First-principles data

compound  symmetry  system  theory  remark  result
SrLaRh2N2  P-4m2  -  DFT-r2SCAN  -  modulus of elasticity in shear 48.5 GPa; Young's modulus E 128 GPa; negative ratio of transverse to axial strain 0.32; density ρ 6.99 g/cm³; B 111 GPa; universal anisotropy index A^U 2.3
Bi2Sr4O9  P21/c  Cr_Bi center, 4e (0.33, 0.51, 0.84), μi from equilibrium with the host's decomposition phases  r2SCAN with HSE06 band edges  further charges may be stable  ΔEf(q = +1) with the Fermi energy at the VBM -1.00 eV; ΔEf(q = 0) with the Fermi energy at the VBM 0.49 eV